Calculated properties

Task: estimate the ab initio molecular dynamics (r2SCAN+rVV10, at a learned potential's melting point) result for Ca5Al2Bi6 (space group Pbam).
Answer: enthalpy of fusion from ab initio molecular dynamics 237 kJ/mol, volume expansion on melting ΔV/V_s 4.6 %, AIMD crystal volume at the calculated melting temperature 32.60 Å^3/atom, DFT-MD liquid density ρ_L at the computed T_m 5.65 g/cc and electronic DOS at E_F of the melt from ab initio molecular dynamics at the calculated melting temperature 0.32 per eV and atom

Task: estimate the ab initio molecular dynamics (r2SCAN, at a learned potential's melting point) result for CaAuBi (space group P63mc).
Answer: enthalpy of fusion from ab initio molecular dynamics 51.9 kJ/mol, volume expansion on melting ΔV/V_s 5.5 %, AIMD crystal volume at the calculated melting temperature 28.72 Å^3/atom, DFT-MD liquid density ρ_L at the computed T_m 8.15 g/cc and electronic DOS at E_F of the melt from ab initio molecular dynamics at the calculated melting temperature 0.38 per eV and atom

Task: estimate the ab initio molecular dynamics (r2SCAN, at a learned potential's melting point) result for GaZr₅Sb₃ (space group P6₃/mcm).
Answer: enthalpy of fusion from ab initio molecular dynamics 363.6 kJ/mol, volume expansion on melting ΔV/V_s 12.1 %, AIMD crystal volume at the calculated melting temperature 22.83 Å^3/atom, DFT-MD liquid density ρ_L at the computed T_m 6.42 g/cc, average atomic diffusion coefficient in the melt at the calculated melting point (AIMD) 1.8 10⁻⁵ cm²/s and electronic DOS at E_F of the melt from ab initio molecular dynamics at the calculated melting temperature 0.84 per eV and atom

Task: estimate the ab initio molecular dynamics (r2SCAN+rVV10, at a learned potential's melting point) result for SnPtSr (space group Pnma).
Answer: enthalpy of fusion from ab initio molecular dynamics 74.4 kJ/mol, volume expansion on melting ΔV/V_s 11.6 %, AIMD crystal volume at the calculated melting temperature 25.89 Å^3/atom, DFT-MD liquid density ρ_L at the computed T_m 7.69 g/cc, average atomic diffusion coefficient in the melt at the calculated melting point (AIMD) 0.8 10⁻⁵ cm²/s and electronic DOS at E_F of the melt from ab initio molecular dynamics at the calculated melting temperature 0.48 per eV and atom

Q: What does ab initio molecular dynamics (r2SCAN, at a learned potential's melting point) give for Ga₁₂PdHo₄ (space group Im3̄m)?
A: The enthalpy of fusion from ab initio molecular dynamics is 347 kJ/mol, the volume expansion on melting ΔV/V_s is 8.7 %, the AIMD crystal volume at the calculated melting temperature is 19.53 Å^3/atom, the DFT-MD liquid density ρ_L at the computed T_m is 7.37 g/cc, the average atomic diffusion coefficient in the melt at the calculated melting point (AIMD) is 1.5 10⁻⁵ cm²/s and the electronic DOS at E_F of the melt from ab initio molecular dynamics at the calculated melting temperature is 0.44 per eV and atom.

Task: estimate the ab initio molecular dynamics (r2SCAN, at a learned potential's melting point) result for GaCa (space group Cmcm).
Answer: enthalpy of fusion from ab initio molecular dynamics 29.2 kJ/mol, volume expansion on melting ΔV/V_s 3.4 %, AIMD crystal volume at the calculated melting temperature 27.76 Å^3/atom, DFT-MD liquid density ρ_L at the computed T_m 3.17 g/cc, average atomic diffusion coefficient in the melt at the calculated melting point (AIMD) 1.2 10⁻⁵ cm²/s and electronic DOS at E_F of the melt from ab initio molecular dynamics at the calculated melting temperature 0.58 per eV and atom